Simulation summary

At the DFT-HSE06 level, Tl2Mn2Cl7 in C2/m shows a theoretical direct gap Eg^dir of 0.73 eV and a theoretical SOC-corrected band gap of 0.71 eV.
At the DFT-HSE06 level, Na2CdGe2S6 in Cc shows a theoretical direct gap Eg^dir of 3.43 eV and a theoretical SOC-corrected band gap of 3.43 eV.